DFT-PBEsol predicts that CoFePtNi in P2/m has a unit-cell volume (Z = 1) of 48.17 Å³.
r2SCAN+U gives KFeO₂ in P3₁21, No. 152 a unit-cell volume (Z = 3) of 191.2 Å³ and a volume per atom of 15.93 Å³.
HISS+SOC gives Ra₂ZnSeO₆ in Fm3̄m, No. 225 a unit-cell volume of 523.7 Å³ and a number of formula units Z of 4.
DFT (r2SCAN) gives Pt₄CoNiCu₈ in P2/m, No. 10 a unit-cell volume (14 atoms) of 179.4 Å³.
DFT (r2SCAN) predicts that Ni₃SnN in Pm3̄m, No. 221 has a unit-cell volume of 57.80 Å³ and a number of atoms in the cell of 5.
DFT-PBE predicts that TlNaPb₂I₆ in P4/mmm, No. 123 has a unit-cell volume of 512.7 Å³ and a number of formula units Z of 1.
DFT (LDA) predicts that ZnP₂ in R3m, No. 160 has a unit-cell volume (hexagonal axes, Z = 3) of 135.5 Å³ and a volume per atom of 15.06 Å³.
r2SCAN+rVV10 gives TiMo₂Se₂Te₄ in P6̄m2, No. 187 a unit-cell volume of 228.4 Å³ and a number of atoms in the cell of 9.